Within rVV10, γ-InSe (-3% uniaxial strain along [1-100], other dimensions held) is found to have a lowest ω_opt(Γ) (< 0 if imaginary) of 37.81 cm⁻¹.
monoclinic Br1 Cl1 H2 K4 [#10] (+3% biaxial strain in the (001) plane) was studied in r2SCAN, where its lowest ω_opt(Γ) (< 0 if imaginary) equals 51.50 cm⁻¹.
α-VIr was studied in SevenNet-l3i5 (machine-learned potential) (remark: doubtful: it relaxed to a cell whose proportions differ from the given one's by over 8%), where its lowest ω_opt(Γ) (< 0 if imaginary) equals 30.59 cm⁻¹.
Within PBEsol, orthorhombic Ni1 Ru1 Y2 Zn1 [#44] (-1% biaxial strain in the (001) plane) is found to have a lowest ω_opt(Γ) (< 0 if imaginary) of 99.47 cm⁻¹.